## Nb2NiSe2S4 in C2/m, at a temperature of 300 K
r2SCAN+rVV10 results
median speed of heat-carrying phonons along the lowest-κ direction: 1.2 km s⁻¹
median lifetime of heat-carrying phonons along the direction of lowest thermal conductivity: 57 ps

## Sr2(SO3)(SO4) in Cm, at a temperature of 300 K
r2SCAN meta-GGA results
median vg (heat carriers): 2.5 km s⁻¹

## CuTaS3 in Pnma, at a temperature of 600 K
r2SCAN meta-GGA results
median vg (heat carriers, highest-κ direction): 2.2 km s⁻¹
median lifetime of heat-carrying phonons along the direction of highest thermal conductivity: 15 ps

## BaMnRhO6 in P312, at a temperature of 300 K
r2SCAN meta-GGA results
median vg (heat carriers, highest-κ direction): 2.0 km s⁻¹
median lifetime of heat-carrying phonons along the direction of highest thermal conductivity: 6.2 ps

## Ca2BiMnO6 in Cmc2_1, at a temperature of 300 K
r2SCAN+U results
median speed of heat-carrying phonons along the lowest-κ direction: 1.7 km s⁻¹
median lifetime of heat-carrying phonons along the direction of lowest thermal conductivity: 5.5 ps

## La2AgP2O in C2/m, at 300 K
r2SCAN meta-GGA results
median vg (heat carriers, highest-κ direction): 1.8 km s⁻¹
median lifetime of heat-carrying phonons along the direction of highest thermal conductivity: 9.5 ps

## YAcO2Se in P4mm, at 600 K
r2SCAN meta-GGA results
median vg (heat carriers, highest-κ direction): 2.1 km s⁻¹
median lifetime of heat-carrying phonons along the direction of highest thermal conductivity: 15 ps

## ordered Mg0.5Hg0.5Se in P3m1, at a temperature of 300 K
r2SCAN+rVV10 results
median speed of heat-carrying phonons along the lowest-κ direction: 1.3 km s⁻¹
median lifetime of heat-carrying phonons along the direction of lowest thermal conductivity: 41 ps